DFT results

When Na2SrHfS4 [P2/m] is calculated with r2SCAN + SOC, the r2SCAN gap with SOC is 1.65 eV.
We ran r2SCAN on CoNiSb2 [P-3m1] (remark: the magnetic order is undecided) and found that its net magnetization is 0.00 Bohr magnetons per atom.
When K2Mg7Sn2As8 [No. 115] is calculated with r2SCAN+rVV10, the formation energy per atom is -0.61 eV atom⁻¹.
When B2 LaMg [No. 221] is calculated with HSE06+D3, the a is 3.878 Å. As measured, LaMg (Pm-3m) has a = 3.96 Å (CsCl type, 298 K).